DFT results

Compound; Symmetry; Case; Functional; Remark; Result
Pd2AgAu3 intermetallic; Fddd; -; DFT-r2SCAN; -; "shear modulus 40.1 GPa; Young's modulus 111 GPa; Poisson ratio 0.38; density 15.3 g/cm³; hydrostatic bulk modulus 156 GPa; universal anisotropy index 0.96"
C6H22Cl4N2Sn; P-1; -; r²SCAN+rVV10; -; "electron mass (at 6° from [01−1]) 0.79 m_e; electron mass (at 15° from [011]) 1.1 m_e; electron mass (at 4° from a) 1.4 m_e"
Si2Se; Cmcm; -; optB86b-vdW; -; "density 3.27 g/cm³; energy above competing phases 45 meV/atom"
Y3Ag3TeS8; R-3m; p-type carriers; r²SCAN + SOC; -; "highest power factor over relaxation time (300 K) 14 ×10¹⁰ W/(m K² s); highest power factor over relaxation time (600 K) 42 ×10¹⁰ W/(m K² s); highest power factor over relaxation time (900 K) 69 ×10¹⁰ W/(m K² s)"
ternary skutterudite Rh2Ge3Se3; -; chlorine substitutional on selenium, site 18f at 0.02 0.19 0.33; DD-RSH-CAM; further charges may be stable; "transition level above valence band (+1/0) 0.84 eV; transition level below conduction band (+1/0) 0.04 eV"
Zn20Ge2Si18AsN39; P1; -; DD-RSH-CAM with spin-orbit coupling; -; calculated band gap 3.74 eV
strontium hafnate (001) on top of potassium bromide (110); -; -; r²SCAN+rVV10; -; "work of separation 0.500 J/m²; shortest distance across 2.69 Å; interface dipole 1.06 eV"
AgAu8Zn6 intermetallic; R-3; -; DFT-r2SCAN; -; "permittivity at 633 nm (ε1) -22; permittivity at 633 nm (ε2) 14"